First-principles data

Calculations on monoclinic indium tribromide [C2/m] with PBEsol+D3 yield a cell volume (Z = 4) of 476.4 Å³.
With MACE-MPA-0 (machine-learned potential), we obtain for Pb8Sb4OH2 [I4/mmm] a cell volume (Z = 2) of 809.9 Å³ and a volume per atom of 27.00 Å³.